Computed values

SevenNet-0 (machine-learned potential) run on orthorhombic AlNbF8 (space group Amm2, orthorhombic) finished: cell volume V (Z = 2) = 312.3 Å³